Calculated properties

MgV2O4 (space group I41/a), temperature: 600 K | r2SCAN+U | ω at 50% κph accumulation 92 cm^-1 | ω at 90% κph accumulation 206 cm^-1
Ba2HI2Cl (space group P-4m2) | r2SCAN+rVV10 shifted to the HSE06 gap | long-wavelength refractive index 1.98 | high-frequency dielectric constant ε∞ 3.93 | index of refraction n for 589 nm light 2.04 | long-wavelength Δn 0.008 | birefringence value (Δn) at λ = 589 nm 0.006 | νd 23
CeFe2Ge2 (space group I4/mmm) | r2SCAN | elastic shear modulus 54.5 GPa | elastic modulus (E) 139 GPa | Poisson's coefficient ν 0.28 | calculated density 7.49 g cm⁻³ | bulk modulus B 104 GPa | Ranganathan–Ostoja-Starzewski anisotropy index 0.25
Lu3SeP2 (space group Immm) | PBEsol | DOS within ~0.2 eV of EF 0.232 states/eV per atom | VRH shear modulus G 67.25 GPa | Hill Young's modulus EH 163.4 GPa | isotropic Poisson ratio (VRH) 0.215 | longitudinal acoustic velocity (polycrystalline average) 4.555 km s⁻¹ | transverse elastic wave velocity in the polycrystal 2.744 km s⁻¹
F-43m InP(110) on Pm-3m LaAlO3(110) | r2SCAN+rVV10 with HSE06 band edges | valence band lineup (InP measured from LaAlO3) 2.60 eV | conduction band lineup (InP measured from LaAlO3) -0.888 eV
KNiBr3 (space group P63/mmc) | HSE06 | calculated minimum direct band gap 3.59 eV
Mn3Co (space group Cmcm) | r2SCAN | imaginary part of the interband dielectric function at 3 eV 20 | imaginary part of the interband dielectric function at 5 eV 7.4
BeHgZnS3 (space group Imm2), biaxial ε∥ = +0.75%, (100) plane | r2SCAN | cell parameter a 3.717 Å | cell length b 3.776 Å | c lattice constant 16.89 Å | calculated density 5.201 g cm⁻³ | nearest-neighbor distance averaged over all atoms 2.285 Å | minimum first-shell coordination distance d_min of Hg 2.548 Å
Ba4CuZn (space group P4/mmm), in the Ba4AgZn lattice | r2SCAN | phonon-limited basal-plane resistivity at 300 K 79.58 uOhm cm | ρph(300 K) along c 79.11 uOhm cm | electron-phonon coupling constant λ 0.660 | electron mean free path λ (300 K) 3.265 nm
PdPt4Ag (space group P4/mmm) | r2SCAN + SOC | orbital contribution to the Pd magnetic moment with spins oriented along the a axis -0.010 Bohr magnetons
HfZrO4 (space group Pc), Al_Hf-Si_Hf pair, alloy in an ordered configuration | r2SCAN | metastable (−1/−2) charge transition level above the VBM 4.56 eV
BaIn2Bi2 (space group P63/mmc) | r2SCAN+rVV10 | mean energy of the filled bismuth 6s states measured from the Fermi level -11.12 eV | number of electrons in occupied 6p states per Bi atom 3.9 | mean energy of the filled bismuth 6p states measured from the Fermi level -2.49 eV
Ca4O3F2 (space group C2/m) | r2SCAN + SOC | spin splitting of the valence band 0.00 meV | spin-splitting parameter α of the valence band 0.00 eV Å | conduction-band spin splitting 0.00 meV | conduction band spin splitting parameter αc 0.00 eV Å
monoclinic SrSiO3(10-1)/monoclinic Ba3As14(001) junction | r2SCAN+rVV10 | ideal work of separation 0.356 J m-2 | shortest interfacial contact distance 2.60 Å | interface dipole potential step ΔV -0.669 eV
β-Ga2O3, Zn_Ga-Li_i pair | HSE06 | pairing energy (positive = bound) for (Zn_Ga-Li_i)[+2] from Zn_Ga[+1] + Li_i[+1] 0.00 eV | pairing energy (positive = bound) for (Zn_Ga-Li_i)[+1] from Zn_Ga[0] + Li_i[+1] 0.29 eV | pairing energy (positive = bound) for (Zn_Ga-Li_i)[0] from Zn_Ga[−1] + Li_i[+1] 0.75 eV
Eu8In3 (space group P-1), (1-10)-oriented surface, outermost layer Eu, subsurface Eu3In2 | r2SCAN | γ_surf 0.64 J m-2
La2RhGa3 (space group Fmmm) | r2SCAN | ρλ along the worst axis 36.9 ×10⁻¹⁶ Ω m²
Y2AgC (space group R-3m) | r2SCAN | D(EF) 0.47 per eV per atom
AmCl5 (space group P-1) | r2SCAN+rVV10 shifted to the HSE06 gap | calculated offset of the absorption onset above the band gap 0.34 eV | E_onset (direct absorption, α = 10/μm) 2.92 eV | linear absorption coefficient (direct transitions, 589 nm) 0.00 per μm | ideal solar cell efficiency for a 0.5 μm thick absorber with direct absorption only 5.8 %
glassy ZrSiO4, C_O | HSE06 (remark: this method missed its lab check; a learned potential made the glass) | standard deviation over sites of the vertical charge transition level above the VBM, charge -2 to -1 0.75 eV
CsCl-type RuGa, (111)-oriented surface, outermost layer a half layer of Ru, subsurface Ga | r2SCAN | E_vac − EF 4.82 eV
Bi (space group I4/mmm) | r2SCAN+rVV10 | monolayer strain on release from the crystal 1.0 % | interlayer distance in the bulk crystal 6.34 Å | closest interlayer contact distance 4.02 Å
Sc5CS5 (space group C2/m) | r2SCAN | volume-normalized absorption cross section of a small nanosphere in water (400–700 nm) 7.3 μm²/μm³ | volume-normalized absorption cross section of a small nanosphere in water (700–1350 nm) 8.3 μm²/μm³
glassy Hf23.7Zr6.8Al3.4O66.1 | r2SCAN+rVV10 (remark: a learned potential made the glass) | Cahill-Watson-Pohl minimum thermal conductivity at T = 300 K 0.98 W/m-K | high-temperature k_min from the Cahill model 1.1 W/m-K | longitudinal wave velocity 5.14 km s⁻¹ | shear-wave velocity VS 2.68 km s⁻¹